Calculated properties

Calculations on rhombohedral ScSbSe2Te (R3m, No. 160) with PBE+D3(BJ) yield a unit cell volume (hexagonal axes) of 393.4 Å³ and a number of formula units Z of 3.
With r²SCAN, we obtain for hexagonal lanthanum palladium antimonide (LaPdSb) (P6_3/mmc, No. 194) a unit cell volume of 153.4 Å³ and a number of formula units Z of 2.
Calculations on tetragonal Pd-Ga compound PdGa5 (I4/mcm, No. 140) with PBEsol yield a unit cell volume (24 atoms) of 405.1 Å³.
With LDA, we obtain for NbW3 (P4/mmm) a unit-cell volume of 62.80 Å³ and a number of atoms in the cell of 4.